compound	space group	case	functional	remark	result
Fe2NiZnN	P4/mmm	-	SevenNet-0 (machine-learned potential)	-	K_0 171 GPa
ScSnMoO6	P42nm, no. 102	-	r²SCAN+U	-	formation energy from the elements -2.51 eV per atom
NaAm2S3	Immm	-	HSE06 hybrid DFT	-	computed E_g (one spin channel) 3.71 eV
CaF2(110) [Fm-3m] on a CdZnTe2(100) [P-4m2] [zincblende (110)] substrate	-	-	r²SCAN+rVV10 with HSE06 band edges	-	band offset VBM(CaF2) − VBM(CdZnTe2) -4.72 eV; band offset CBM(CaF2) − CBM(CdZnTe2) 3.25 eV
BaLaCuO4	I4mm, no. 107	evaluated at temperature T = 300 K	r2SCAN meta-GGA	-	lattice thermal conductivity 3.3 W/(m K); κ_L (isotopically pure) 3.3 W/(m K); κ_lat (grain size 100 nm) 2.3 W/(m K); thermal diffusivity due to phonons 1.3 mm²/s; C_V 2.53 MJ/(m³ K); anharmonic phonon linewidth as a percentage of phonon frequency (weighted by heat capacity) 4.2
CaAu4Al4	P42/nmc, no. 137	-	r2SCAN meta-GGA	-	R at λ = 450 nm 59 %; R at λ = 550 nm 65 %; R at λ = 633 nm 66 %; R at λ = 650 nm 66 %
MgZnNiTi3O9	P3, no. 143	-	r²SCAN+U	-	hole effective mass in the ab plane 7.2 m_e
K6Si2O7	P21/c, no. 14	N at the O position, 2a site (0, 0, 0), most favorable growth conditions for the defect	r²SCAN with HSE06 band edges	-	energy of defect formation with the Fermi level at the gap centre 1.41 eV
Li2BeSiTe4	I-4, no. 82	Co at the Li position (site 1 of 2), 1 out of 8	DFT (PBEsol)	-	computed highest occupied to lowest unoccupied eigenvalue gap 0.000 eV
Ca7Pd2Ag2	Imm2, no. 44	-	r2SCAN meta-GGA	-	nearest-neighbour bond length d(Ca–Pd) 2.96 Å; nearest-neighbour bond length d(Ca–Ag) 3.11 Å
NaAs	P212121, no. 19	neutral As vacancy, lattice site 4a (0.15 0.17 0.13), μ_As at the As-rich limit	r2SCAN meta-GGA	-	unrelaxed E_form 1.56 eV; change in total magnetic moment 1 Bohr magnetons
Mg2AgIn	P4/mmm	-	r2SCAN meta-GGA	-	formation energy from the elements -0.14 eV per atom
Cs3Bi2Br9	P-3m1	-	r²SCAN+rVV10	-	principal component of the electric field gradient at the bismuth site -2.78 ×10²¹ V/m²; asymmetry parameter η of the Bi EFG tensor 0.00; magnitude of the Bi quadrupole coupling constant 28.4 MHz; frequency of the uppermost Bi NQR line 4.73 MHz
ScZr14Ta	Amm2	-	r2SCAN meta-GGA	-	principal component of the electric field gradient at the scandium site -0.89 ×10²¹ V/m²; asymmetry parameter η of the Sc EFG tensor 0.19; magnitude of the Sc quadrupole coupling constant 4.75 MHz; frequency of the uppermost Sc NQR line 1.01 MHz; principal component of the electric field gradient at the tantalum site -6.24 ×10²¹ V/m²; asymmetry parameter η of the Ta EFG tensor 0.63
ordered MgS0.5Te0.5	P3m1, no. 156	biaxially strained by +1.5% in the (0001) plane	r2SCAN meta-GGA	-	strain component in the direction normal to (0001) -1.276 %
β-Si3N4	-	B at the Si position adjacent to C at the N position	HSE06 hybrid DFT	-	E_b for E_F at the VBM (positive = bound) 1.36 eV; E_b for E_F at midgap (positive = bound) -0.52 eV; E_b for E_F at the CBM (positive = bound) -0.76 eV; E_b for neutral pair from neutral constituents (positive = bound) 1.18 eV
TiAlN2(001) [P4/mmm] [rock salt (100)] deposited on RbLaO2(10-14) [R-3m]	-	-	r²SCAN+rVV10	-	shortest interfacial contact distance 1.74 Å; dipole potential step across the interface 2.33 eV
Sc3RhZn2	Cmmm, no. 65	-	r²SCAN, with independent particles	-	film extinction coefficient at 193 nm 2.22; film RI at 193 nm 1.14
monoclinic ZrO2	P21/c	Ca on Zr's site next to Sc on Zr's site	HSE06 hybrid DFT	the host may rearrange around Ca_Zr–Sc_Zr(-1)	net spin moment at charge -1 0 Bohr magnetons
zincblende GaSb	-	interstitial Mn diffusion, +2 charge state, unpaired electrons: 5	r2SCAN meta-GGA	-	3D migration barrier 0.41 eV
K2CeU2Se6	C2/m, no. 12	-	r²SCAN+rVV10	-	E above hull 23 meV per atom; cohesive energy 4.87 eV per atom; ρ_calc 5.38 g/cm3; spin-orbit-corrected formation energy per atom -1.733 eV per atom
Ta6NbMo	Cmmm, no. 65	-	r2SCAN meta-GGA	-	stiffness coefficient c11 286 GPa; stiffness coefficient c12 162 GPa; stiffness coefficient c13 165 GPa; stiffness coefficient c22 286 GPa; stiffness coefficient c23 171 GPa; stiffness coefficient c33 281 GPa
Ca2NCl	R-3m, no. 166	-	r²SCAN+rVV10	-	G 46 GPa; Young modulus 112 GPa
Ca2NF	Fd-3m, no. 227	-	HSE06 hybrid DFT	-	electronic dielectric constant 3.77; optical refractive index 1.94; refractive index anisotropy (Δn) 0.000; below-gap reflectance 0.102; electronic contribution to the polarizability 7.01 Å³ per formula unit
Zr4Co2In5	P2/m, no. 10	-	r2SCAN meta-GGA	-	K_0 100 GPa
Fr2MnI2Cl4	I4/mmm, no. 139	biaxially strained by -0.5% in the (001) plane	r²SCAN+rVV10	-	cell volume per atom 32.7 Å³/atom
(0001) V4Mo3 surface	R-3m, no. 166	12.4 Å slab	rMS-RPBEl	-	workfunction 3.72 eV
TiVB	Cmcm, no. 63	-	r2SCAN meta-GGA	-	principal component of the electric field gradient at the titanium site 0.91 ×10²¹ V/m²; asymmetry parameter η of the Ti EFG tensor 0.94; magnitude of the Ti quadrupole coupling constant 5.43 MHz; frequency of the uppermost Ti NQR line 1.05 MHz; principal component of the electric field gradient at the vanadium site -0.95 ×10²¹ V/m²; asymmetry parameter η of the V EFG tensor 0.93
Li4CrV3O8	R-3m, no. 166	-	r²SCAN+U	-	net spin moment 0.00 Bohr magnetons per atom
YAg3PdO4	C2/c, no. 15	-	r2SCAN meta-GGA	-	formation energy from the elements -1.17 eV per atom
BeSnN2	I-42d, no. 122	-	r2SCAN meta-GGA	-	n (E ⊥ c) 2.489; n (E ∥ c) 2.444
Ba3Pd3In8	Immm, no. 71	-	r2SCAN meta-GGA	-	barium 5d density of states at the Fermi energy per eV per barium atom 0.28; palladium 4d density of states at the Fermi energy per eV per palladium atom 0.11; indium 5s density of states at the Fermi energy per eV per indium atom 0.024; indium 5p density of states at the Fermi energy per eV per indium atom 0.29